the Bethe-Salpeter equation (on r²SCAN's bands) gives TeO2 (#19) a BSE binding energy of the lowest singlet exciton of 0.355 eV, an E(first bright exciton) − E(S1) of 0.000 meV, an energy of the first non-dark singlet exciton relative to the lowest singlet of 0.000 meV, a total oscillator strength of the lowest bright exciton of 1.82 per nm³, a lowest bright exciton oscillator strength for optimally polarised light of 5.5 per nm³ and a ΔEST of 310.8 meV.
r²SCAN+U predicts that CrTiO4 (#65) has a mean atomic volume of 10.1 Å3/atom.
In the lab, P3N5 (phase not stated) shows a formation enthalpy of -298 kJ/mol, or -0.386 eV/atom. DFT-PBE gives alpha-P3N5 (#15) a ΔHf of -0.26 eV atom⁻¹.
DFT (r2SCAN) predicts that CaNiSi (#129) has a mass per unit volume of 3.82 g/cm^3, a decomposition energy (negative if stable) of 15 meV atom⁻¹, a cohesive energy of 4.38 eV atom⁻¹ and a density of states at the Fermi level of 0.64 per eV per atom.
derived from HSE06 and from r²SCAN's bands fitted to HSE06's (with spin-orbit coupling) gives LaInI4 (#12) a computed Eg (with SOC) of 1.99 eV.
DFT-PBEsol predicts that YbAuSb (#186) has a computed Eg of 0.00 eV.
DFT (r2SCAN) predicts that NaI (#225) (pressure: 1 GPa) has an effective mass of electrons of 0.28 m0.
DFT (r2SCAN) gives SrNi3Cu2Sb3 (#63) a mass per unit volume of 7.55 g/cm^3, a cohesive energy of 3.75 eV atom⁻¹ and a density of states at the Fermi level of 0.52 per eV per atom.